Within PET-OMat-S (machine-learned potential), SnPtTe4 (C2/m) (remark: doubtful: it relaxed to a cell whose proportions differ from the given one's by over 8%) is found to have a conventional cell volume (Z = 2) of 362.9 Å³.

SrYCoO4 (I4mm) was studied in MACE-MPA-0 (machine-learned potential), where its unit-cell volume (Z = 2) equals 175.1 Å³.

Within GFN1-xTB (tight binding), Nb3WS8 (C2/m) is found to have a unit-cell volume of 371.3 Å³ and a number of atoms in the cell of 24.

Within LDA, epsilon-ZrH2 (I4/mmm) is found to have a unit cell volume (6 atoms) of 52.65 Å³.

pyrochlore Y2Ti2O7 (Fd-3m) was studied in r2SCAN+U, where its unit cell volume (Z = 8) equals 1031 Å³ and its volume per atom equals 11.72 Å³.

InAl5P6 (Cm) was studied in GFN1-xTB (tight binding), where its volume of the unit cell equals 536.2 Å³, its number of formula units Z equals 2 and its volume per atom equals 22.34 Å³.

Within GGA-PBE, B2 YAu (Pm-3m) is found to have a unit cell volume of 46.88 Å³ and a number of formula units Z of 1.

Within LDA, SnGe14Si (P3m1) is found to have a cell volume of 369.2 Å³ and a number of formula units Z of 1.

Within r²SCAN, ScGaGeSiO7 (P1) is found to have a volume of the unit cell (11 atoms) of 123.9 Å³.

YGaTe3 (Ama2) was studied in r2SCAN+rVV10, where its cell volume V equals 712.8 Å³ and its number of formula units Z equals 4.

Within r²SCAN, MgSn2O5 (Cmcm) is found to have a unit cell volume (32 atoms) of 415.4 Å³ and a volume per atom of 12.98 Å³.

HfSi (C2/c) was studied in SevenNet-0 (machine-learned potential), where its unit-cell volume (8 atoms) equals 137.3 Å³.

Within r²SCAN, Mg2NbN3 (C2/c) is found to have a conventional cell volume (Z = 8) of 499.7 Å³.

Within Stillinger-Weber (force field), Cd3STe2 (Imm2) is found to have a cell volume (12 atoms) of 367.9 Å³.

Within GGA-PBEsol, NaPdPb (Fmmm) is found to have a unit-cell volume of 525.4 Å³, a number of atoms in the cell of 24 and a volume per atom of 21.89 Å³.

Within r²SCAN, MoGeSi (P4/nmm) is found to have a unit cell volume of 90.18 Å³ and a number of atoms in the cell of 6.

Within LDA, GeSc2Te4 (I-4m2) is found to have a volume of the unit cell (Z = 2) of 377.7 Å³.

YZn4Al4P8 (P3m1) was studied in r²SCAN, where its cell volume V equals 338.1 Å³, its number of formula units Z equals 1 and its volume per atom equals 19.89 Å³.

H4SnNCl3 (R3) was studied in MACE-MPA-0 (machine-learned potential), where its unit cell volume (hexagonal axes, Z = 3) equals 541.9 Å³.

Mg7Li (P-6m2) was studied in MACE-MPA-0 (machine-learned potential), where its cell volume V (8 atoms) equals 179.0 Å³.

Within GGA-PBEsol, SnSb3 (R-3m) is found to have a unit-cell volume (hexagonal axes) of 690.5 Å³ and a number of formula units Z of 6.

TlPbI3 (Cmcm) was studied in MS2, where its unit cell volume equals 823.0 Å³ and its number of formula units Z equals 4.

NbAl2 (P6222) was studied in RPBE, where its unit cell volume (Z = 3) equals 156.1 Å³.

Y5Bi4S (I4/m) was studied in r²SCAN, where its unit cell volume (20 atoms) equals 590.6 Å³.